HSE06 run on wurtzite zinc oxide in No. 186, Ag(Zn)–Cl(O) finished: net spin magnetic moment ms at defect charge +1 = 1 Bohr magnetons, net spin magnetic moment ms at defect charge 0 = 0 Bohr magnetons
HSE06 run on cubic diamond (carbon), As(C)–B(C) finished: net spin magnetic moment ms at defect charge 0 = 0 Bohr magnetons